formula & case & theory & softest optical mode frequency at q = 0 (negative if unstable) [cm^-1] & phonon-limited in-plane resistivity ρab at 300 K [μΩ·cm] & phonon-limited resistivity along the c axis at 300 K [μΩ·cm] & λep & electron MFP at 300 K [nm] & experiment \\
\hline
hexagonal HfB₂ & under 2.5 GPa pressure & DFT (PBEsol) & 456.8 & 4.244 & 5.272 & 0.120 & 50.76 & HfB2 (P6/mmm) at ambient pressure: resistivity = 9.09 μΩ cm, resistivity = 11 μΩ cm \\